Calculated properties

Task: estimate the GGA-PBE result for PbGe [F-43m].
Answer: conventional cell volume (8 atoms) 267.8 Å³ and volume per atom 33.48 Å³

Task: estimate the PET-MAD-S 1.6 (machine-learned potential) result for rhombohedral Sr4SSe3 [R-3m].
Answer: conventional cell volume (hexagonal axes) 719.7 Å³, number of atoms in the cell 24 and volume per atom 29.99 Å³

Q: What does WC give for V6CrFe [P4/mmm]?
A: The unit cell volume (Z = 1) is 97.54 Å³.

Task: estimate the SevenNet-l3i5 (machine-learned potential) result for corundum V2O3 [R-3c] (remark: doubtful: it relaxed to a cell whose proportions differ from the given one's by over 8%).
Answer: volume of the unit cell (hexagonal axes) 321.9 Å³ and number of formula units Z 6

Q: What does r²SCAN give for orthorhombic Ca3Ga2Si2 [Immm]?
A: The cell volume V is 328.9 Å³ and the number of formula units Z is 2.

Q: What does MACE-MPA-0 (machine-learned potential) give for rhombohedral Mg2TiGeO6 [R3]?
A: The unit cell volume (hexagonal axes, 30 atoms) is 310.7 Å³.

Q: What does SCAN+rVV10 give for Cu3Au-type PtCu3?
A: The conventional cell volume (4 atoms) is 48.71 Å³.

Q: What does r²SCAN give for MgS [P42/mnm]?
A: The unit cell volume (Z = 4) is 189.2 Å³.

Task: estimate the r²SCAN result for orthorhombic Hf7Sb2As2 [Imm2].
Answer: cell volume V (Z = 2) 459.8 Å³ and volume per atom 20.90 Å³

Q: What does GGA-PBEsol give for Ca2Rh3Al [R-3m]?
A: The unit cell volume (hexagonal axes) is 313.3 Å³, the number of formula units Z is 3 and the volume per atom is 17.40 Å³.

Q: What does DFT-LDA give for cubic ZnTe (zinc telluride) [F-43m]?
A: The unit cell volume is 213.1 Å³, the number of atoms in the cell is 8 and the volume per atom is 26.63 Å³.

Task: estimate the r²SCAN result for orthorhombic Ca3AlAs3 [Pnma].
Answer: volume of the unit cell (Z = 4) 687.1 Å³

Q: What does r²SCAN give for Nb3Si2 [P4/mbm]?
A: The volume of the unit cell (Z = 2) is 158.7 Å³.

Q: What does PET-OMat-S (machine-learned potential) give for FeMg3S8 [R-3]?
A: The unit-cell volume (hexagonal axes, Z = 3) is 626.3 Å³.

Task: estimate the r²SCAN result for Hg3BO3 [R-3c].
Answer: unit cell volume (hexagonal axes) 1623 Å³ and number of formula units Z 12

Task: estimate the MACE-MPA-0 (machine-learned potential) result for La2AlRuSe6 [P4/mmm].
Answer: unit cell volume 237.5 Å³ and number of atoms in the cell 10